{"formula": "LiH3As2O7", "sg": "C2/m", "xc": "r²SCAN shifted to the HSE06 gap", "refractive index at long wavelengths": 1.66, "electronic permittivity": 2.74, "refractive index at 589 nm": 1.67, "birefringence at long wavelengths": 0.026, "birefringence at 589 nm": 0.027, "Abbe number": 59}
{"formula": "Sr6N3HI2", "sg": "P-3m1", "xc": "r²SCAN+rVV10 shifted to the HSE06 gap", "refractive index at long wavelengths": 2.22, "electronic permittivity": 4.92, "refractive index at 589 nm": 2.37, "birefringence at long wavelengths": 0.064, "birefringence at 589 nm": 0.090, "Abbe number": 9.4}
{"formula": "Cs4AuBrF2", "sg": "I4/mmm", "xc": "r²SCAN+rVV10 shifted to the HSE06 gap", "refractive index at long wavelengths": 1.76, "electronic permittivity": 3.10, "refractive index at 589 nm": 1.83, "birefringence at long wavelengths": 0.014, "birefringence at 589 nm": 0.018, "Abbe number": 14}
{"formula": "P3Te2O12", "sg": "R-3", "xc": "r²SCAN shifted to the HSE06 gap", "refractive index at long wavelengths": 1.91, "electronic permittivity": 3.66, "refractive index at 589 nm": 1.76, "birefringence at long wavelengths": 0.023}
{"formula": "UO(P2O7)", "sg": "C2/m", "xc": "r²SCAN+rVV10 shifted to the HSE06 gap", "refractive index at long wavelengths": 1.84, "electronic permittivity": 3.40, "refractive index at 589 nm": 1.91, "birefringence at long wavelengths": 0.118, "birefringence at 589 nm": 0.153, "Abbe number": 15}
{"formula": "Na2Si3O7", "sg": "C2/c", "xc": "r²SCAN shifted to the HSE06 gap", "refractive index at long wavelengths": 1.62, "electronic permittivity": 2.63, "refractive index at 589 nm": 1.63, "birefringence at long wavelengths": 0.011, "birefringence at 589 nm": 0.012, "Abbe number": 83}
{"formula": "Ra2GdAmO6", "sg": "Fm-3m", "xc": "r²SCAN shifted to the HSE06 gap", "refractive index at long wavelengths": 2.11, "electronic permittivity": 4.47, "refractive index at 589 nm": 2.18, "Abbe number": 20, "onset of direct absorption at 1 per μm [eV]": 3.35, "calculated onset above band gap [eV]": 0.09}
{"formula": "C4H16I4N2O2Sn", "sg": "P21/c", "xc": "r²SCAN+rVV10 shifted to the HSE06 gap", "refractive index at long wavelengths": 2.21, "electronic permittivity": 4.88, "refractive index at 589 nm": 2.39, "birefringence at long wavelengths": 0.212, "birefringence at 589 nm": 0.283, "onset of direct absorption at 1 per μm [eV]": 1.58}